r²SCAN gives Ca2Pt6As (space group #12) a G-modulus of 51.6 GPa, a Young's modulus (Y) of 139 GPa, a Poisson ratio (ν) of 0.35, a mass density of 13.6 g cm⁻³, a modulus of hydrostatic compression of 152 GPa and a universal anisotropy index (5G_V/G_R + K_V/K_R − 6) of 0.67. r²SCAN gives CsAg(SeO4)2 (space group #12) a V_zz(Cs) of 9.95 ×10²¹ V/m², a Cs-site field-gradient asymmetry parameter of 0.07, an absolute value of the nuclear quadrupole coupling constant of cesium of 0.826 MHz, a highest nuclear quadrupole resonance frequency of cesium of 0.177 MHz, a V_zz(Ag) of -9.73 ×10²¹ V/m² and an Ag-site field-gradient asymmetry parameter of 0.10. r²SCAN gives YRh4Zn8 (space group #139) a Fermi-level DOS projected onto Y 4d orbitals (per eV per Y atom) of 0.73, a Fermi-level DOS projected onto Rh 4d orbitals (per eV per Rh atom) of 0.37 and a Fermi-level DOS projected onto Zn 3d orbitals (per eV per Zn atom) of 0.010. r²SCAN gives Ti8InBi2 (space group C2/m) a NN Ti–Ti separation of 2.78 Å, a minimum Ti–In interatomic distance of 2.84 Å and a minimum Ti–Bi interatomic distance of 2.85 Å. HSE predicts that K2AgMnCl6 (space group #12) has a largest unsigned sphere-projected magnetic moment among manganese sites of 4.16 μB and a largest unsigned sphere-projected magnetic moment among silver sites of 0.19 μB. derived from HSE06, and from the study of self-trapping (r2SCAN+rVV10, with the carrier's self-interaction removed), with any spin-orbit correction predicts that Mg4Se3S (space group R3m) has a calculated band gap (including any spin-orbit correction) minus the self-trapped hole level depth of 2.98 eV. PBEsol+U predicts that Ruddlesden-Popper Sr3Fe2O6 (remark: without LO-TO splitting) has an ω_max(Γ) of 634 cm⁻¹. r²SCAN gives MnIn2Ti2S6 (space group C2/m) a Mn 3d orbital occupancy per atom of 5.3, a mean energy of the filled manganese 3d states measured from the Fermi level of -3.49 eV, an In 5s orbital occupancy per atom of 1.7, a mean energy of the filled indium 5s states measured from the Fermi level of -3.82 eV, an In 5p orbital occupancy per atom of 1.1 and a Ti 3d orbital occupancy per atom of 2.6.